DFT results

When monoclinic MgZnBi (C2/m, no. 12) is calculated with r²SCAN+rVV10, the interband ε2 (3 eV) is 23 and the interband ε2 (5 eV) is 5.4.

When trigonal calcium magnesium nitride (CaMg2N2) (P-3m1, no. 164) is calculated with derived from diffusion Monte Carlo on cohesion (with LDA's fixed nodes) and from the RPA on formation and cohesion (on r²SCAN's orbitals), the shortfall of the RPA's cohesive energy is 0.17 eV per atom.

When amorphous LaAlNbOx (La:Al:Nb = 55:25:20) is calculated with r2SCAN meta-GGA (remark: a learned potential made the glass), the static dielectric constant is 19.971.

When C2H6KO10P2V2 (P-1) is calculated with r²SCAN+U+rVV10, the magnetisation is 0.045 T.